Simulation summary

Ag5 F12 Rh2 in C2/m
functional: DFT (r2SCAN)
largest spin moment within a sphere: 0.44 μB

CdI2-type nickel(IV) oxide, ε_[1-100] = +0.8%, uniaxial
functional: r2SCAN+D3(BJ)
computed smallest direct gap: 1.501 eV

Gd5 O12 Ru2 in C2/m
functional: DFT (r2SCAN)
mean on site force constant (Gd): 213 N/m
mean on site force constant (Ru): 539 N/m
mean on site force constant (O): 183 N/m

(YxLa1−x)2O3 (x = 0.375) in Ia-3, random-alloy phase
functional: DFT (r2SCAN)
mean nearest neighbour distances (Y–O): 2.32 Å
mean nearest neighbour distances (La–O): 2.43 Å